Computed values

r2SCAN meta-GGA predicts that monoclinic lanthanum tantalate has an atomization energy per atom with SOC of 7.31 eV per atom. r2SCAN meta-GGA predicts that Na2PtO2 (Immm) has an atomization energy per atom with SOC of 3.84 eV per atom.